DFT results

Task: estimate the r2SCAN+rVV10 result for triclinic ReTcS4 (P-1).
Answer: average volume of rhenium atoms by Bader partitioning 12.6 Å3, average volume of technetium atoms by Bader partitioning 12.2 Å3 and average volume of sulfur atoms by Bader partitioning 21.3 Å3

Q: What does r2SCAN give for monoclinic La4Si7 (C2/m)?
A: The average volume of lanthanum atoms by Bader partitioning is 23.4 Å3 and the average volume of silicon atoms by Bader partitioning is 23.3 Å3.

Q: What does r2SCAN give for tetragonal BaRh2SnP (I4mm)?
A: The average volume of barium atoms by Bader partitioning is 27.4 Å3, the average volume of rhodium atoms by Bader partitioning is 19.0 Å3, the average volume of tin atoms by Bader partitioning is 28.6 Å3 and the average volume of phosphorus atoms by Bader partitioning is 19.5 Å3.

Task: estimate the r2SCAN result for tetragonal Sr8RuIr3O16 (I-4).
Answer: average volume of strontium atoms by Bader partitioning 16.4 Å3, average volume of ruthenium atoms by Bader partitioning 10.0 Å3, average volume of iridium atoms by Bader partitioning 11.9 Å3 and average volume of oxygen atoms by Bader partitioning 13.2 Å3

Task: estimate the r2SCAN result for monoclinic La2Mn2C3 (C2/m).
Answer: average volume of lanthanum atoms by Bader partitioning 21.2 Å3, average volume of manganese atoms by Bader partitioning 11.0 Å3 and average volume of carbon atoms by Bader partitioning 13.8 Å3

Task: estimate the r2SCAN result for hexagonal K6InO4 (P6_3mc).
Answer: average volume of potassium atoms by Bader partitioning 21.8 Å3, average volume of indium atoms by Bader partitioning 15.3 Å3 and average volume of oxygen atoms by Bader partitioning 20.3 Å3

Q: What does r2SCAN+rVV10 give for rhombohedral K4MgCl6 (R-3c)?
A: The average volume of potassium atoms by Bader partitioning is 20.8 Å3, the average volume of magnesium atoms by Bader partitioning is 5.5 Å3 and the average volume of chlorine atoms by Bader partitioning is 33.8 Å3.

Task: estimate the r2SCAN+rVV10 result for monoclinic Y6SnP2Te3 (C2/m).
Answer: average volume of yttrium atoms by Bader partitioning 16.4 Å3, average volume of tin atoms by Bader partitioning 39.7 Å3, average volume of phosphorus atoms by Bader partitioning 32.7 Å3 and average volume of tellurium atoms by Bader partitioning 40.3 Å3